First-principles data

formula  symmetry  case  method  remark  result
magnesium nickel niobium oxide Mg2NiNb2O8  #15  -  r2SCAN+U  -  rigidity modulus 71.9 GPa; modulus of elasticity 187 GPa; Poisson ratio 0.30; crystal density 4.92 g/cc; bulk modulus of elasticity 155 GPa; universal anisotropy index A^U 0.19
Zn4Si3GeN8  P1  at 1.5 GPa  HSE06  -  calculated direct band gap 4.684 eV
ScSb3Te6  #166  -  optB86b-vdW  -  magnetization M 0.00 μB/atom
Ga2BiAs  R3m  -  r2SCAN+rVV10  -  ΔE_f -0.14 eV atom⁻¹
VRhIrGa  I-4m2  -  r2SCAN + SOC  -  V orbital moment for magnetization along [1 −1 0] 0.002 μB; Rh orbital moment for magnetization along [1 −1 0] -0.003 μB; V orbital moment for magnetization along the c axis 0.025 μB; Rh orbital moment for magnetization along the c axis 0.000 μB; Ir orbital moment for magnetization along the c axis 0.008 μB
In2GaAs3  I-4m2  -  r2SCAN+rVV10  -  mean phonon frequency 157 cm^-1; Θ_D from the first moment of the phonon DOS 302 K; largest phonon band gap 0 cm^-1; energy of zero-point lattice vibrations 29.2 meV per atom; specific isochoric heat capacity c_v at T = 298 K 0.270 kJ/(kg K)
Ga8As7P  #216  -  r²SCAN  -  rigidity modulus 49 GPa; modulus of elasticity 120 GPa
Sr2AgF6  P-1  -  r²SCAN  -  elastic stiffness constant C11 90.9 GPa; elastic stiffness constant C12 35.9 GPa; elastic stiffness constant C13 42.8 GPa; elastic stiffness constant C22 103 GPa; elastic stiffness constant C23 45.0 GPa; elastic stiffness constant C33 102 GPa
Rh6B2P  #12  -  r²SCAN  metallic, and in good metals electrons carry most of the heat  ratio of bulk modulus to shear modulus 3.28; longitudinal wave velocity 5.79 km/s; transverse wave speed c_T 2.70 km/s; mean sound speed 3.04 km/s; Debye temperature (Θ_D) 387 K; theoretical minimum κ_L 1.1 W m-1 K-1
calcium silver germanide Ca4Ag2Ge  #166  -  r²SCAN  -  imaginary part of the interband dielectric function at 0.5 eV 34; imaginary part of the interband dielectric function at 0.75 eV 30; imaginary part of the interband dielectric function at 1 eV 26; imaginary part of the interband dielectric function at 1.25 eV 32; imaginary part of the interband dielectric function at 1.5 eV 22; imaginary part of the interband dielectric function at 2 eV 16
La5CoSn2  Pbam  -  r²SCAN  -  cell volume per atom 31.8 A^3/atom
intermetallic Sc2Ga3  #43  -  r²SCAN  -  width of the hyperbolic frequency range 0.00 eV; interband ε_2 averaged over 800–2500 nm 38